## Ta4Ir5Ga in Pmmm
DFT-r2SCAN results
average atomic basin volume of tantalum from Bader analysis: 12.6 Å³
average atomic basin volume of iridium from Bader analysis: 18.7 Å³
average atomic basin volume of gallium from Bader analysis: 11.5 Å³

## beta-SnSe in Cmcm
r2SCAN+rVV10 results
E_above_hull: 20 meV per atom
cohesive energy per atom: 3.54 eV per atom
mass density: 6.21 g/cm3
formation energy E_f calculated with spin–orbit coupling (SOC): -0.448 eV per atom
measured: formation enthalpy = -94.5 kJ/mol, or -0.49 eV/atom (β, 298 K); SnSe (Pnma): cohesive energy = 619 kJ/mol (heats of formation), density = 6.2 g/cm³

## Ag2Mo2O7 in P-1, conduction electrons
r2SCAN with spin–orbit coupling results
thermopower S with 1e+18 carriers/cm³ at 600 K: -746 μV K⁻¹
thermopower S with 1e+19 carriers/cm³ at 600 K: -547 μV K⁻¹
thermopower S with 1e+20 carriers/cm³ at 600 K: -350 μV K⁻¹
thermopower S with 1e+21 carriers/cm³ at 600 K: -161 μV K⁻¹

## V3Co3Pt2 in Pmmm
DFT-r2SCAN results
cell volume per atom: 12.8 A^3/atom

## MgZr3Co4 in R-3m
DFT-r2SCAN results
interband ε2 at 0.5 eV: 53
interband ε2 at 0.75 eV: 17
interband ε2 at 1 eV: 13
interband ε2 at 1.25 eV: 14
interband ε2 at 1.5 eV: 16
interband ε2 at 2 eV: 21

## P21/c Pb2O3(10-1) on F-43m CdS(110)
r2SCAN+rVV10 results
W_sep: 0.90 J m-2
minimum interfacial distance: 1.64 angstrom
interfacial dipole: -0.01 eV

## TiTaAu4 in P4/mmm
DFT-r2SCAN results
shear elastic modulus: 47.9 GPa
E-modulus: 131 GPa
Poisson's ratio (μ): 0.37
mass density: 16.3 g/cm3
hydrostatic bulk modulus: 163 GPa
universal anisotropy index A^U: 0.86

## Na2GaCrF8 in Cmmm
r2SCAN+U results
Curie–Weiss temperature: -0.076 K

## CaAg2SiS4 in I222
DFT-r2SCAN results
C11: 104 GPa
C12: 37.8 GPa
C13: 50.3 GPa
C22: 72.1 GPa
C23: 32.0 GPa
C33: 51.3 GPa

## half-Heusler YPdSb in F-43m, at 300 K
DFT-r2SCAN results
ω at 50% κph accumulation: 67 cm⁻¹
ω at 90% κph accumulation: 125 cm⁻¹

## MgSb in Pbca
r2SCAN+rVV10 results
rms displacement u_rms of Mg along [100] at T = 298 K: 0.130 angstrom
root mean square displacement (RMSD) of Mg along the crystallographic b axis at 298 K: 0.130 angstrom
square root of the c-axis mean-square displacement (MSD) of Mg at 298 K: 0.142 angstrom
rms displacement u_rms of Sb along [100] at T = 298 K: 0.109 angstrom
root mean square displacement (RMSD) of Sb along the crystallographic b axis at 298 K: 0.115 angstrom
square root of the c-axis mean-square displacement (MSD) of Sb at 298 K: 0.128 angstrom

## CsCr2Cl6 in P-31m
r2SCAN+U+rVV10 results
Cr quadrupolar coupling constant CQ (absolute value): 19.5 MHz
frequency of the uppermost Cr NQR line: 9.77 MHz
EFG tensor eigenvalue Vzz for Cl: 11.6 ×10²¹ V/m²
Cl quadrupolar asymmetry parameter ηQ: 0.62
Cl quadrupolar coupling constant CQ (absolute value): 22.8 MHz
frequency of the uppermost Cl NQR line: 12.1 MHz